[r2SCAN] ErRu2Si2 in I4/mmm: interband ε_2 at 0.5 eV = 37, interband ε_2 at 0.75 eV = 31, interband ε_2 at 1 eV = 22, interband ε_2 at 1.25 eV = 16, interband ε_2 at 1.5 eV = 9.6, interband ε_2 at 2 eV = 15